Within r2SCAN + SOC, holes in LaPtSbO6 [P312] (remark: The holes are so heavy that they may hop rather than move in bands, which the calculation assumes) is found to have a Seebeck coefficient at 600 K (doping 1e+18 per cm³) of 837 μV/K, a Seebeck coefficient at 600 K (doping 1e+19 per cm³) of 638 μV/K, a Seebeck coefficient at 600 K (doping 1e+20 per cm³) of 440 μV/K and a Seebeck coefficient at 600 K (doping 1e+21 per cm³) of 241 μV/K.
Electrons in Ag2InGaTe4 [I-42m] was studied in r2SCAN + SOC (remark: The undoped crystal's own electrons and holes change the coefficient by 10 μV/K or more up to 10¹⁹ per cm³ at 600 K and up to 10¹⁹ at 900 K, and the second set's often at heavier doping and lower temperature too. Those values hang on the gap, and on giving electrons and holes the same relaxation time. r2SCAN usually makes a gap too narrow. HSE06 gives these bands a gap of 0.43 eV), where its Seebeck coefficient at 600 K (doping 1e+18 per cm³) equals -136 μV/K, its Seebeck coefficient at 600 K (doping 1e+19 per cm³) equals -175 μV/K and its Seebeck coefficient at 600 K (doping 1e+20 per cm³) equals -101 μV/K.
Within r2SCAN + SOC, hole-type charge carriers in orthorhombic MgSeO4 [Cmcm, no. 63] is found to have a Seebeck coefficient at 600 K (doping 1e+18 per cm³) of 772 μV/K, a Seebeck coefficient at 600 K (doping 1e+19 per cm³) of 574 μV/K, a Seebeck coefficient at 600 K (doping 1e+20 per cm³) of 378 μV/K and a Seebeck coefficient at 600 K (doping 1e+21 per cm³) of 196 μV/K.
Hole-type charge carriers in skippenite (Bi2TeSe2) was studied in HSE06 + SOC, where its Seebeck coefficient at 600 K (doping 1e+19 per cm³) equals 270 μV/K, its Seebeck coefficient at 600 K (doping 1e+20 per cm³) equals 235 μV/K and its Seebeck coefficient at 600 K (doping 1e+21 per cm³) equals 106 μV/K.
Holes in α-AgGaO2 [R-3m] was studied in HSE06 + SOC, where its Seebeck coefficient at 600 K (doping 1e+18 per cm³) equals 777 μV/K, its Seebeck coefficient at 600 K (doping 1e+19 per cm³) equals 579 μV/K, its Seebeck coefficient at 600 K (doping 1e+20 per cm³) equals 381 μV/K and its Seebeck coefficient at 600 K (doping 1e+21 per cm³) equals 189 μV/K.
Within HSE06 + SOC, CB electrons in rhombohedral BaSr2(PO4)2 [R-3m, no. 166] is found to have a Seebeck coefficient at 600 K (doping 1e+18 per cm³) of -567 μV/K, a Seebeck coefficient at 600 K (doping 1e+19 per cm³) of -375 μV/K, a Seebeck coefficient at 600 K (doping 1e+20 per cm³) of -219 μV/K and a Seebeck coefficient at 600 K (doping 1e+21 per cm³) of -98 μV/K.
CB electrons in monoclinic Ba2Nb6O15(TeO3)2 [C2/m, no. 12] was studied in r2SCAN + SOC, where its Seebeck coefficient at 600 K (doping 1e+18 per cm³) equals -737 μV/K, its Seebeck coefficient at 600 K (doping 1e+19 per cm³) equals -539 μV/K, its Seebeck coefficient at 600 K (doping 1e+20 per cm³) equals -341 μV/K and its Seebeck coefficient at 600 K (doping 1e+21 per cm³) equals -147 μV/K.
Within r2SCAN + SOC, holes in RbZnBP2O8 [P-1] (remark: The holes are so heavy that they may hop rather than move in bands, which the calculation assumes) is found to have a Seebeck coefficient at 600 K (doping 1e+18 per cm³) of 845 μV/K, a Seebeck coefficient at 600 K (doping 1e+19 per cm³) of 647 μV/K, a Seebeck coefficient at 600 K (doping 1e+20 per cm³) of 448 μV/K and a Seebeck coefficient at 600 K (doping 1e+21 per cm³) of 250 μV/K.
Within r2SCAN + SOC, CB electrons in tetragonal Ca3Ga2O6 [I4/mmm, no. 139] is found to have a Seebeck coefficient at 600 K (doping 1e+18 per cm³) of -494 μV/K, a Seebeck coefficient at 600 K (doping 1e+19 per cm³) of -299 μV/K and a Seebeck coefficient at 600 K (doping 1e+20 per cm³) of -130 μV/K.
CB electrons in orthorhombic Bi2MoO6 [Pca2_1, no. 29] was studied in HSE06 + SOC, where its Seebeck coefficient at 600 K (doping 1e+18 per cm³) equals -676 μV/K, its Seebeck coefficient at 600 K (doping 1e+19 per cm³) equals -478 μV/K, its Seebeck coefficient at 600 K (doping 1e+20 per cm³) equals -284 μV/K and its Seebeck coefficient at 600 K (doping 1e+21 per cm³) equals -109 μV/K.
CB electrons in orthorhombic CaBiGaB2O7 [Cmm2, no. 35] was studied in r2SCAN + SOC, where its Seebeck coefficient at 600 K (doping 1e+18 per cm³) equals -695 μV/K, its Seebeck coefficient at 600 K (doping 1e+19 per cm³) equals -497 μV/K, its Seebeck coefficient at 600 K (doping 1e+20 per cm³) equals -302 μV/K and its Seebeck coefficient at 600 K (doping 1e+21 per cm³) equals -124 μV/K.
Hole-type charge carriers in hexagonal InMo3Se3 [P6_3/m, no. 176] was studied in HSE06 + SOC, where its Seebeck coefficient at 600 K (doping 1e+18 per cm³) equals 2 μV/K, its Seebeck coefficient at 600 K (doping 1e+19 per cm³) equals 3 μV/K and its Seebeck coefficient at 600 K (doping 1e+20 per cm³) equals 4 μV/K.
Within r2SCAN + SOC, CB electrons in tetragonal Cu4SiP8 [I4_1/a, no. 88] is found to have a Seebeck coefficient at 600 K (doping 1e+18 per cm³) of -671 μV/K, a Seebeck coefficient at 600 K (doping 1e+19 per cm³) of -474 μV/K, a Seebeck coefficient at 600 K (doping 1e+20 per cm³) of -284 μV/K and a Seebeck coefficient at 600 K (doping 1e+21 per cm³) of -116 μV/K.
Within r2SCAN + SOC, holes in Ag2In2SeS3 [C2] (remark: The undoped crystal's own electrons and holes change the coefficient by 10 μV/K or more up to 10¹⁹ per cm³ at 900 K, and the second set's often at heavier doping and lower temperature too. Those values hang on the gap, and on giving electrons and holes the same relaxation time. r2SCAN usually makes a gap too narrow. HSE06 gives these bands a gap of 1.36 eV) is found to have a Seebeck coefficient at 600 K (doping 1e+18 per cm³) of 632 μV/K, a Seebeck coefficient at 600 K (doping 1e+19 per cm³) of 438 μV/K, a Seebeck coefficient at 600 K (doping 1e+20 per cm³) of 256 μV/K and a Seebeck coefficient at 600 K (doping 1e+21 per cm³) of 122 μV/K.
Hole-type charge carriers in rhombohedral Mg3Si9B36C [R3m, no. 160] was studied in HSE06 + SOC, where its Seebeck coefficient at 600 K (doping 1e+18 per cm³) equals 673 μV/K, its Seebeck coefficient at 600 K (doping 1e+19 per cm³) equals 475 μV/K, its Seebeck coefficient at 600 K (doping 1e+20 per cm³) equals 279 μV/K and its Seebeck coefficient at 600 K (doping 1e+21 per cm³) equals 106 μV/K.
CB electrons in orthorhombic TlH2PO3 [Pna2_1, no. 33] was studied in HSE06 + SOC, where its Seebeck coefficient at 600 K (doping 1e+18 per cm³) equals -564 μV/K, its Seebeck coefficient at 600 K (doping 1e+19 per cm³) equals -367 μV/K, its Seebeck coefficient at 600 K (doping 1e+20 per cm³) equals -181 μV/K and its Seebeck coefficient at 600 K (doping 1e+21 per cm³) equals -51 μV/K.
Within HSE06 + SOC, hole-type charge carriers in triclinic NaLi2BP2O8 [P-1, no. 2] is found to have a Seebeck coefficient at 600 K (doping 1e+18 per cm³) of 767 μV/K, a Seebeck coefficient at 600 K (doping 1e+19 per cm³) of 568 μV/K, a Seebeck coefficient at 600 K (doping 1e+20 per cm³) of 371 μV/K and a Seebeck coefficient at 600 K (doping 1e+21 per cm³) of 181 μV/K.
CB electrons in rhombohedral KBe2(BO3)F2 [R-3c, no. 167] was studied in r2SCAN + SOC, where its Seebeck coefficient at 600 K (doping 1e+18 per cm³) equals -516 μV/K, its Seebeck coefficient at 600 K (doping 1e+19 per cm³) equals -320 μV/K and its Seebeck coefficient at 600 K (doping 1e+20 per cm³) equals -142 μV/K.
Within HSE06 + SOC, hole-type charge carriers in monoclinic ordered In0.75Ga0.25N [Cm, no. 8] is found to have a Seebeck coefficient at 600 K (doping 1e+18 per cm³) of 680 μV/K, a Seebeck coefficient at 600 K (doping 1e+19 per cm³) of 482 μV/K, a Seebeck coefficient at 600 K (doping 1e+20 per cm³) of 295 μV/K and a Seebeck coefficient at 600 K (doping 1e+21 per cm³) of 143 μV/K.
Within HSE06 + SOC, CB electrons in B1 CdS is found to have a Seebeck coefficient at 600 K (doping 1e+18 per cm³) of -494 μV/K, a Seebeck coefficient at 600 K (doping 1e+19 per cm³) of -299 μV/K and a Seebeck coefficient at 600 K (doping 1e+20 per cm³) of -124 μV/K.
Hole-type charge carriers in cubic Ca6ZrO8 [Fm-3m, no. 225] was studied in HSE06 + SOC, where its Seebeck coefficient at 600 K (doping 1e+18 per cm³) equals 845 μV/K, its Seebeck coefficient at 600 K (doping 1e+19 per cm³) equals 646 μV/K, its Seebeck coefficient at 600 K (doping 1e+20 per cm³) equals 448 μV/K and its Seebeck coefficient at 600 K (doping 1e+21 per cm³) equals 252 μV/K.
Hole-type charge carriers in orthorhombic Au2O(SeO3)2 [Pba2, no. 32] was studied in r2SCAN + SOC (remark: The undoped crystal's own electrons and holes change the coefficient by 10 μV/K or more up to 10¹⁸ per cm³ at 900 K, and the second set's often at heavier doping and lower temperature too. Those values hang on the gap, and on giving electrons and holes the same relaxation time. r2SCAN usually makes a gap too narrow. HSE06 gives these bands a gap of 3.03 eV; The holes are so heavy that they may hop rather than move in bands, which the calculation assumes), where its Seebeck coefficient at 600 K (doping 1e+18 per cm³) equals 816 μV/K, its Seebeck coefficient at 600 K (doping 1e+19 per cm³) equals 617 μV/K, its Seebeck coefficient at 600 K (doping 1e+20 per cm³) equals 418 μV/K and its Seebeck coefficient at 600 K (doping 1e+21 per cm³) equals 215 μV/K.
Within HSE06 + SOC, CB electrons in monoclinic Sr2CaMgSe4 [P2/m, no. 10] is found to have a Seebeck coefficient at 600 K (doping 1e+18 per cm³) of -570 μV/K, a Seebeck coefficient at 600 K (doping 1e+19 per cm³) of -374 μV/K, a Seebeck coefficient at 600 K (doping 1e+20 per cm³) of -193 μV/K and a Seebeck coefficient at 600 K (doping 1e+21 per cm³) of -65 μV/K.
Within r2SCAN + SOC, CB electrons in rhombohedral CsAuF6 [R-3, no. 148] (remark: The electrons are so heavy that they may hop rather than move in bands, which the calculation assumes) is found to have a Seebeck coefficient at 600 K (doping 1e+18 per cm³) of -852 μV/K, a Seebeck coefficient at 600 K (doping 1e+19 per cm³) of -653 μV/K, a Seebeck coefficient at 600 K (doping 1e+20 per cm³) of -455 μV/K and a Seebeck coefficient at 600 K (doping 1e+21 per cm³) of -254 μV/K.